Computed values

Formula	Symmetry	System	Functional	Remark	Uniaxial stress (+ tensile, − compressive) [GPa]
titanium nickel silicide (TiNiSi)	F-43m	[001] axis strained by +2.4%, remaining dimensions unchanged	DFT-LDA	doubtful	6.638